## CaY2ZrO6 [R3], Y on Ca's site
DD-RSH-CAM results
(+/0) level relative to the valence band maximum: 6.85 eV
(+/0) level's depth below the conduction band minimum: 0.73 eV

## La2Ti2O7 [P21], interstitial Ti
DD-RSH-CAM results
(4+/3+) level relative to the valence band maximum: 3.92 eV
(4+/3+) level's depth below the conduction band minimum: 1.82 eV
(3+/2+) level relative to the valence band maximum: 5.16 eV
(3+/2+) level's depth below the conduction band minimum: 0.57 eV

## trigonal CaZn2As2 [P-3m1, #164], Zn_i
r²SCAN with HSE06 band edges results
remark: further charges may be stable
(2+/+) level relative to the valence band maximum: 0.20 eV
(2+/+) level's depth below the conduction band minimum: 1.09 eV
(+/0) level relative to the valence band maximum: 0.52 eV
(+/0) level's depth below the conduction band minimum: 0.77 eV

## Cu2HgGeSeS3 [Cm], N on S's site, site 2a at 0.89 0 0.75
r²SCAN with HSE06 band edges results
(0/−) level relative to the valence band maximum: 0.04 eV
(0/−) level's depth below the conduction band minimum: 0.90 eV